Simulation summary

1. trigonal CaV₂O₆ [P312]: r²SCAN+U total spin moment 0.00 μB per formula unit
2. Pd4SnSb12 [Im-3]: r²SCAN magnetic moment per formula unit 0.00 μB
3. rhombohedral CsSmS₂ [R3̄m]: MGGAC (remark: other calculations of this phase find no net moment) magnetic moment per formula unit 5.0 μB
4. cubic Cs₂KRhF₆ [Fm3̄m]: r²SCAN+rVV10 total magnetic moment per formula unit 0.00 μB
5. monoclinic BiRh₂AsTe₂ [P2₁]: r²SCAN+rVV10 total magnetization per formula unit 0.00 μ_B
6. Ag2BeSiTe4 [I-4]: HSE magnetic moment 0.00 μB/formula unit
7. hexagonal GdNi₂Zn₃ [P6/mmm]: r²SCAN (remark: the magnetic order is undecided) magnetic moment per formula unit 7.67 μB
8. hexagonal ScAuSi [P6̄m2]: r²SCAN net moment 0.00 μB/formula unit
9. trigonal CaMn₂TeCl₄ [P3̄m1]: PBE+U total spin moment 0.00 μB/formula unit
10. trigonal PtVSbS₆ [P312]: r²SCAN+rVV10 (remark: the magnetic order is undecided) net magnetic moment 0.00 μB per formula unit
11. BiAl4Se5 [Pmm2]: r²SCAN+rVV10 magnetic moment 0.00 μB per formula unit
12. monoclinic MnFe₃(PO₄)₄ [Pm]: r²SCAN+U net moment 0.00 μB/formula unit
13. tetragonal Pa₂AlGe₅ [P4/mmm]: r²SCAN magnetic moment 0.00 μB/formula unit
14. tetragonal CePd₅Ag₂ [I4/mmm]: r²SCAN+rVV10 net moment per formula unit 0.00 μB
15. monoclinic CuF₂ [P2₁/c]: PBE+D3 (remark: not the ground state) magnetic moment 1.00 μB per formula unit
16. monoclinic NiCrO(PO₄) [C2/c]: r²SCAN+U (remark: the magnetic order is undecided) total magnetization per formula unit 1.00 μ_B